Calculated properties

formula, space group, method, unit cell volume (10 atoms) [Å³], volume per atom [Å³]
Ba2Ti2N3F3, "P-4m2, no. 115", PET-MAD-S 1.6+D3(BJ) (machine-learned potential), 136.1, 13.61